First-principles data

Ag<sub>2</sub>In<sub>2</sub>SiS<sub>6</sub> in Cc, monoclinic by an optimally tuned hybrid (PBE-based, with a spin-orbit correction) → calculated excess of the least direct gap over the band gap, by the optimally tuned hybrid 0.00 eV
CsSrSb in P4/nmm, tetragonal by an optimally tuned hybrid (PBE-based, with a spin-orbit correction) → calculated excess of the least direct gap over the band gap, by the optimally tuned hybrid 0.03 eV
Ca<sub>6</sub>ZrO<sub>8</sub> in Fm-3m, cubic by an optimally tuned hybrid (PBE-based, with a spin-orbit correction) → calculated excess of the least direct gap over the band gap, by the optimally tuned hybrid 0.00 eV
Cd<sub>4</sub>BeSe<sub>5</sub> in I-4, tetragonal by an optimally tuned hybrid (PBE-based, with a spin-orbit correction) → calculated excess of the least direct gap over the band gap, by the optimally tuned hybrid 0.00 eV
K<sub>2</sub>SnSi<sub>3</sub>O<sub>9</sub> in R3, rhombohedral by an optimally tuned hybrid (PBE-based, with a spin-orbit correction) → calculated excess of the least direct gap over the band gap, by the optimally tuned hybrid 0.06 eV